* Bi2S3O12 (R-3c, no. 167): HSE calculated band gap E_g 5.38 eV
* Ti3HfC4 (Cmmm), -3% biaxial strain in the (001) plane: optB88-vdW calculated band gap E_g 0.00 eV